Simulation summary

Calculations on Mn2Te3 in C2/m with r²SCAN+rVV10 yield a N(E_F) including spin-orbit coupling of 0.31 per eV per atom.
Calculations on AcAg2Zn3 in P6/mmm with DFT (r2SCAN) yield a N(E_F) including spin-orbit coupling of 0.50 per eV per atom.
With DFT (r2SCAN), we obtain for MnPtZn in P-62m a N(E_F) including spin-orbit coupling of 0.42 per eV per atom and a cohesive energy including spin-orbit coupling of 3.82 eV atom⁻¹.
With DFT (r2SCAN), we obtain for Zr5Ni2Ir in I4/mcm a N(E_F) including spin-orbit coupling of 1.05 per eV per atom and a cohesive energy including spin-orbit coupling of 5.92 eV atom⁻¹.